formula  space group  system  theory  remark  result
monoclinic Al4 Be1 Ge1 N6  P21, no. 4  -  HSEsol  -  computed bandgap energy 5.3 eV
orthorhombic Au2 V1  Immm, no. 71  at 300 K  DFT-r2SCAN  -  third-order anharmonic force in classically sampled thermal configurations as a percent of the harmonic force 20; percent 4-phonon contribution to τ⁻¹ of heat-carrying phonons 15; 100 × κC/(κP + κC) 0.00
crystalline V3TiN4 gate electrode on a-HfO2  -  -  r2SCAN with HSE06 band edges  a learned potential made the glass; doubtful  hole barrier height 4.018 eV
tetragonal Cu5 Sn1 Zn4  P4/mmm, no. 123  -  DFT-r2SCAN  doubtful: the k-mesh, or the interpolation on it, may be too coarse  a 3.021 Å; lattice constant c 14.88 Å